First-principles data

TaP (space group I41md) was studied in SCAN, where its unit cell volume (Z = 4) equals 124.2 Å³.
antimony selenide (Sb2Se3) (space group P21/c) was studied in r²SCAN+rVV10, where its unit cell volume equals 573.0 Å³ and its number of formula units Z equals 4.